Computed values

Cs2IrF6 (space group Fm-3m) was studied in CHGNet 0.3.0 (machine-learned potential), where its cell volume V equals 787.0 Å³ and its number of formula units Z equals 4.
Pt2Au7 (space group P-62m) was studied in r2SCAN, where its cell volume V (Z = 1) equals 154.5 Å³.
Within r2SCAN, Ti3CrCo4Si4 (space group Pmc2_1) is found to have a cell volume V of 302.6 Å³, a number of atoms in the cell of 24 and a volume per atom of 12.61 Å³.
L12 AuCu3 (space group Pm-3m) was studied in LDA+SOC, where its cell volume V equals 49.30 Å³ and its number of atoms in the cell equals 4.